Computed values

| compound | symmetry | case | measured | method | remark | result |
|---|---|---|---|---|---|---|
| chalcopyrite-ordered GaSb0.5As0.5 | - | - | GaSb0.5As0.5 (alloy, F-43m): band gap 0.81 eV | HSE06 | - | calculated band gap Eg 1.07 eV |
| ScSbS3 | #11 | holes | - | r2SCAN+SOC | The undoped crystal's own electrons and holes change the coefficient by 10 μV/K or more up to 10¹⁸ per cm³ at 900 K, and the second set's often at heavier doping and lower temperature too. Those values hang on the gap, and on giving electrons and holes the same relaxation time. r2SCAN usually makes a gap too narrow. HSE06 gives these bands a gap of 1.31 eV | Seebeck coefficient at 300 K and a carrier concentration of 1e+18 cm⁻³ 447 μV/K; Seebeck coefficient at 300 K and a carrier concentration of 1e+19 cm⁻³ 252 μV/K; Seebeck coefficient at 300 K and a carrier concentration of 1e+20 cm⁻³ 89 μV/K; Seebeck coefficient at 300 K and a carrier concentration of 1e+21 cm⁻³ 20 μV/K |